TM predicts that BaCo3Cu2 (P6/mmm) has a net spin moment of 0.67 μB/atom. r²SCAN gives CoRuAlSi (P21, monoclinic) a net spin moment of 0.00 μB/atom. r²SCAN predicts that Mo2CrB2 (P4/mbm, tetragonal) has a net spin moment of 0.00 μB/atom. GGA-PBEsol predicts that Sc10As3Te3 (P-62m) has a net spin moment of 0.00 μB/atom. r2SCANh predicts that KNbO3 (R-3) has a net spin moment of 0.00 μB/atom. r²SCAN gives Be2Si5N8 (P-42m, tetragonal) a net spin moment of 0.00 μB/atom. r2SCAN+U predicts that Cs4FeO3 (P-1) has a net spin moment of 0.00 μB/atom. r²SCAN predicts that Ti3Mo3Ga2 (Pmm2, orthorhombic) has a net spin moment of 0.00 μB/atom.